First-principles data

Rh2MnO4 [Fd-3m, cubic], neutral missing Rh atom (v_Rh), 28-atom cell, μi = μi(pure element) by r²SCAN (remark: doubtful) -> defect formation energy 1.66 eV
In6GaAlN8 [P3m1], neutral N vacancy (site 1 of 4), 32-atom cell, from the pure elements by PBEsol -> defect formation energy 2.21 eV
wurtzite ZnSe, neutral missing Se atom (v_Se), 36-atom supercell, Se-rich conditions by PBEsol -> defect formation energy 3.52 eV
C54 TiSi2 [Fddd], neutral N interstitial, under -3% of biaxial strain in the (010) plane, 36-atom cell, Si-rich by LDA (remark: doubtful: it includes the strain energy of another functional's geometry) -> defect formation energy 0.36 eV
Ga3AlN4 [P3m1], neutral Li interstitial, under +3% of biaxial strain in the (0001) plane, 32-atom cell, from the pure elements by PET-OMat-S (machine-learned potential) -> defect formation energy 1.36 eV
RbCsGeF6 [F-43m, cubic], neutral O at an interstitial site (O_i), 36-atom cell, μi = μi(pure element) by PBEsol (remark: doubtful: it includes the strain energy of another functional's geometry) -> defect formation energy 1.82 eV
ordered Sn0.5Ge0.25Si0.25O2 [Cmm2, orthorhombic], neutral missing Sn atom (v_Sn) (site 1 of 2), 24-atom cell, μi = μi(pure element) by PBE+D3(BJ) (remark: doubtful: it includes the strain energy of another functional's geometry) -> defect formation energy 9.85 eV
LiNbO3-type TaLiO3, neutral missing O atom (v_O), 40-atom cell, μi = μi(pure element) by PBEsol -> defect formation energy 6.60 eV
CsFeSe2 [Immm], neutral Cs vacancy, 32-atom cell, from the pure elements by PBE -> defect formation energy 2.28 eV
ordered W0.5Mo0.5N [P63/mmc, hexagonal], neutral O at an interstitial site (O_i), 32-atom cell, μi = μi(pure element) by PBE -> defect formation energy 2.71 eV
Cu2AgNaBa2O4 [P-1, triclinic], neutral missing Cu atom (v_Cu) (8-fold site), 30-atom cell, μi = μi(pure element) by SevenNet-0 (machine-learned potential) -> defect formation energy 0.79 eV
Mg3Zn2O5 [C2/m], neutral Mg-on-Zn antisite, 30-atom cell, from the pure elements by PBE+D3(BJ) (remark: doubtful: it includes the strain energy of another functional's geometry) -> defect formation energy -2.99 eV
Fe2B [I4/mcm, tetragonal], neutral antisite B on the Fe sublattice (B_Fe), 24-atom supercell, Fe-rich conditions by PBEsol -> defect formation energy 2.84 eV
zinc-blende AlAs, neutral missing Al atom (v_Al), 32-atom supercell, As-rich conditions by LDA (remark: doubtful: it includes the strain energy of another functional's geometry) -> defect formation energy 3.54 eV
ZnLiSb [Cmc21, orthorhombic], neutral missing Sb atom (v_Sb), 24-atom cell, μi = μi(pure element) by LDA -> defect formation energy 2.57 eV